Simulation summary

Y3ScIr8 [R3m] by DFT-r2SCAN → volume-specific absorption cross-section σ_abs/V of a small sphere in H₂O (400–700 nm) 9.5 μm²/μm³, volume-specific absorption cross-section σ_abs/V of a small sphere in H₂O (700–1350 nm) 3.1 μm²/μm³
hexagonal Y3RhGa3Si2 [No. 189] by DFT-r2SCAN → volume-specific absorption cross-section σ_abs/V of a small sphere in H₂O (400–700 nm) 9.9 μm²/μm³, volume-specific absorption cross-section σ_abs/V of a small sphere in H₂O (700–1350 nm) 3.1 μm²/μm³
monoclinic PtCuGa [No. 12] by DFT-r2SCAN → volume-specific absorption cross-section σ_abs/V of a small sphere in H₂O (400–700 nm) 22 μm²/μm³, volume-specific absorption cross-section σ_abs/V of a small sphere in H₂O (700–1350 nm) 4.1 μm²/μm³
tetragonal Ca2Ir3AuGe4 [No. 115] by DFT-r2SCAN → volume-specific absorption cross-section σ_abs/V of a small sphere in H₂O (400–700 nm) 27 μm²/μm³, volume-specific absorption cross-section σ_abs/V of a small sphere in H₂O (700–1350 nm) 4.1 μm²/μm³
rhombohedral BaNi12P6 [No. 166] by DFT-r2SCAN → volume-specific absorption cross-section σ_abs/V of a small sphere in H₂O (400–700 nm) 19 μm²/μm³, volume-specific absorption cross-section σ_abs/V of a small sphere in H₂O (700–1350 nm) 6.5 μm²/μm³
orthorhombic TiNiSn [No. 62] by DFT-r2SCAN → volume-specific absorption cross-section σ_abs/V of a small sphere in H₂O (400–700 nm) 13 μm²/μm³, volume-specific absorption cross-section σ_abs/V of a small sphere in H₂O (700–1350 nm) 4.9 μm²/μm³
tetragonal Zr2Rh5InB2 [No. 127] by DFT-r2SCAN → volume-specific absorption cross-section σ_abs/V of a small sphere in H₂O (400–700 nm) 13 μm²/μm³, volume-specific absorption cross-section σ_abs/V of a small sphere in H₂O (700–1350 nm) 4.5 μm²/μm³
tetragonal Ti2PdIn [No. 123] by DFT-r2SCAN → volume-specific absorption cross-section σ_abs/V of a small sphere in H₂O (400–700 nm) 18 μm²/μm³, volume-specific absorption cross-section σ_abs/V of a small sphere in H₂O (700–1350 nm) 6.7 μm²/μm³
PdAl2 [I4/mmm] by DFT-r2SCAN → volume-specific absorption cross-section σ_abs/V of a small sphere in H₂O (400–700 nm) 13 μm²/μm³, volume-specific absorption cross-section σ_abs/V of a small sphere in H₂O (700–1350 nm) 4.0 μm²/μm³
Ca3Rh [Cmcm] by r²SCAN+rVV10 → volume-specific absorption cross-section σ_abs/V of a small sphere in H₂O (400–700 nm) 32 μm²/μm³, volume-specific absorption cross-section σ_abs/V of a small sphere in H₂O (700–1350 nm) 7.2 μm²/μm³
orthorhombic Zr3Ir2CuGa2Al [No. 38] by DFT-r2SCAN → volume-specific absorption cross-section σ_abs/V of a small sphere in H₂O (400–700 nm) 12 μm²/μm³, volume-specific absorption cross-section σ_abs/V of a small sphere in H₂O (700–1350 nm) 3.5 μm²/μm³
tetragonal Sc3Au2In [No. 123] by DFT-r2SCAN → volume-specific absorption cross-section σ_abs/V of a small sphere in H₂O (400–700 nm) 20 μm²/μm³, volume-specific absorption cross-section σ_abs/V of a small sphere in H₂O (700–1350 nm) 7.9 μm²/μm³
orthorhombic Rh3Zn3Ga [No. 65] by DFT-r2SCAN → volume-specific absorption cross-section σ_abs/V of a small sphere in H₂O (400–700 nm) 20 μm²/μm³, volume-specific absorption cross-section σ_abs/V of a small sphere in H₂O (700–1350 nm) 7.2 μm²/μm³
SrCaMg2 [P4/mmm] by DFT-r2SCAN → volume-specific absorption cross-section σ_abs/V of a small sphere in H₂O (400–700 nm) 36 μm²/μm³, volume-specific absorption cross-section σ_abs/V of a small sphere in H₂O (700–1350 nm) 8.9 μm²/μm³
tetragonal LaInGe2 [No. 105] by DFT-r2SCAN → volume-specific absorption cross-section σ_abs/V of a small sphere in H₂O (400–700 nm) 10 μm²/μm³, volume-specific absorption cross-section σ_abs/V of a small sphere in H₂O (700–1350 nm) 3.7 μm²/μm³
tetragonal Mg4Pt15In [No. 123] by DFT-r2SCAN → volume-specific absorption cross-section σ_abs/V of a small sphere in H₂O (400–700 nm) 13 μm²/μm³, volume-specific absorption cross-section σ_abs/V of a small sphere in H₂O (700–1350 nm) 4.2 μm²/μm³